DFT results

crystal & symmetry & functional & result \\
\hline
WO2Cl2 & Cmcm & LDA & unit cell volume (Z = 4) 387.4 Å³ \\
CuI & Pnma & HSE06+D3 & unit cell volume 200.2 Å³; number of atoms in the cell 8 \\
intermetallic Ga4Sn & I4/mmm & r²SCAN & unit cell volume 203.9 Å³; number of atoms in the cell 10 \\
cerium zirconium sulfide (Ce2ZrS6) & P-3m1 & SevenNet-0 (machine-learned potential) & unit cell volume 203.8 Å³; number of atoms in the cell 9 \\